Q: What does DFT (r2SCAN) give for Au3NbSe2Te2 in Cmm2?
A: The softest optical mode frequency at q = 0 (negative if unstable) is 31.66 cm⁻¹, the α<sub>V</sub>/3 (300 K) is 11.79 ppm/K, the mode-averaged Grüneisen parameter at room temperature is 0.854, the heat capacity C<sub>p</sub> at room temperature is 194.16 J/(mol K) and the 298.15 K entropy is 357.36 J/(mol K).

Q: What does PET-OMAD-S (machine-learned potential) give for hexagonal WSi2 in P6222?
A: The softest optical mode frequency at q = 0 (negative if unstable) is 140.2 cm⁻¹, the α<sub>V</sub>/3 (300 K) is 7.537 ppm/K, the in-plane (⊥ c) coefficient of linear thermal expansion at room temperature is 8.204 ppm/K, the linear thermal expansion coefficient parallel to the c axis at room temperature is 6.202 ppm/K, the mode-averaged Grüneisen parameter at room temperature is 1.815 and the heat capacity C<sub>p</sub> at room temperature is 65.37 J/(mol K).
Measurements on WSi2 (I4/mmm) find a linear thermal expansion coefficient of 8.31 10⁻⁶/K (298 to 1273 K) and a heat capacity of 64.27 J/(mol K) (298.15 K). Measurements on WSi2 (tetragonal, I4/mmm) find a linear thermal expansion coefficient of 7.5 10⁻⁶/K (single crystal, in the basal plane, 293 to 1073 K) and a linear thermal expansion coefficient of 9.7 10⁻⁶/K (single crystal, along c, 293 to 1073 K).

Q: What does DFT (PBEsol) give for Mg<sub>2</sub>ZrO<sub>4</sub> in No. 12?
A: The softest optical mode frequency at q = 0 (negative if unstable) is 153.2 cm⁻¹, the direction-averaged optical dielectric constant is 3.514, the α<sub>V</sub>/3 (300 K) is 7.560 ppm/K, the mode-averaged Grüneisen parameter at room temperature is 1.259, the heat capacity C<sub>p</sub> at room temperature is 132.30 J/(mol K) and the 298.15 K entropy is 119.49 J/(mol K).

Task: estimate the DFT (r2SCAN) result for NbCd<sub>3</sub> in No. 221.
Answer: softest optical mode frequency at q = 0 (negative if unstable) 106.7 cm⁻¹, α<sub>V</sub>/3 (300 K) 12.24 ppm/K, mode-averaged Grüneisen parameter at room temperature 1.877, heat capacity C<sub>p</sub> at room temperature 99.84 J/(mol K) and 298.15 K entropy 158.68 J/(mol K)

Task: estimate the PET-OMAD-S (machine-learned potential) result for Ti<sub>2</sub>TaAl<sub>5</sub> in No. 139.
Answer: softest optical mode frequency at q = 0 (negative if unstable) 132.5 cm⁻¹, α<sub>V</sub>/3 (300 K) 10.34 ppm/K, mode-averaged Grüneisen parameter at room temperature 1.552, heat capacity C<sub>p</sub> at room temperature 180.40 J/(mol K) and 298.15 K entropy 200.24 J/(mol K)

Task: estimate the DFT (PBEsol) result for Nb<sub>3</sub>Pd in No. 223.
Answer: softest optical mode frequency at q = 0 (negative if unstable) 82.77 cm⁻¹, α<sub>V</sub>/3 (300 K) 6.553 ppm/K, mode-averaged Grüneisen parameter at room temperature 1.653, heat capacity C<sub>p</sub> at room temperature 99.32 J/(mol K) and 298.15 K entropy 142.48 J/(mol K)

Task: estimate the PET-OMAD-S (machine-learned potential) result for MgCu<sub>4</sub>In in No. 216.
Answer: softest optical mode frequency at q = 0 (negative if unstable) 77.83 cm⁻¹, α<sub>V</sub>/3 (300 K) 17.83 ppm/K, mode-averaged Grüneisen parameter at room temperature 1.957, heat capacity C<sub>p</sub> at room temperature 147.00 J/(mol K) and 298.15 K entropy 216.60 J/(mol K)

Q: What does DFT (PBEsol) give for HfSn<sub>2</sub>GeO<sub>8</sub> in No. 65?
A: The softest optical mode frequency at q = 0 (negative if unstable) is 89.17 cm⁻¹, the direction-averaged optical dielectric constant is 4.600, the α<sub>V</sub>/3 (300 K) is 3.338 ppm/K, the mode-averaged Grüneisen parameter at room temperature is 0.753, the heat capacity C<sub>p</sub> at room temperature is 225.5 J/(mol K) and the 298.15 K entropy is 218.3 J/(mol K).